Computed values

orthorhombic LiZr2N3 (Cmcm) by AMSET without the carriers' screening of phonons (r²SCAN's bands fitted to HSE06's, with spin-orbit coupling) => POP share of the total hole scattering rate at 600 K (pure crystal) 92 %, p-type power factor anisotropy at 600 K (AMSET, best-axis peak over worst-axis value at the same doping) 5.8, p-type PF_max (AMSET, best axis, 600 K) 22.5 μW/(cm K²), electrical conductivity σ computed with AMSET for 10¹⁹ cm⁻³ hole doping at 600 K 53 S/cm, μ_h (p = 10¹⁹ cm⁻³, 600 K, AMSET) 33 cm2/V·s